Simulation summary

r2SCAN with HSE06 band edges run on orthorhombic NaGaO2 (sodium gallate) (Pna2_1), N-for-O substitution, 4a (0.11, 0.16, 0.44) finished: (0/+) defect level above the top of the valence band = 1.11 eV, (0/+) defect level below the bottom of the conduction band = 3.55 eV, (−/0) defect level above the top of the valence band = 3.10 eV, (−/0) defect level below the bottom of the conduction band = 1.56 eV
DFT-HSE06 run on monoclinic Cu2CdSiTeSe3 (Cm), Mg-for-Cu substitution finished: (0/+) defect level above the top of the valence band = 1.36 eV, (0/+) defect level below the bottom of the conduction band = 0.01 eV
r2SCAN with HSE06 band edges run on tetragonal barium tungstate, native O interstitial finished: (0/+) defect level above the top of the valence band = 0.90 eV, (0/+) defect level below the bottom of the conduction band = 5.41 eV, (−/0) defect level above the top of the valence band = 3.01 eV, (−/0) defect level below the bottom of the conduction band = 3.31 eV, (2−/−) defect level above the top of the valence band = 3.34 eV, (2−/−) defect level below the bottom of the conduction band = 2.98 eV
r2SCAN with HSE06 band edges run on monoclinic Sr3Ga2P4 (C2/c), Si-for-Ga substitution finished: (0/+) defect level above the top of the valence band = 1.55 eV, (0/+) defect level below the bottom of the conduction band = 0.22 eV, (−/0) defect level above the top of the valence band = 1.59 eV, (−/0) defect level below the bottom of the conduction band = 0.19 eV